- tetragonal AlIn₂N₂As (space group No. 119): GGA-PBEsol lowest zone-center optical phonon frequency (negative if imaginary) 59.92 1/cm
- orthorhombic Bi₂CsClF₆ (space group No. 58): HSE calculated E_gap 5.60 eV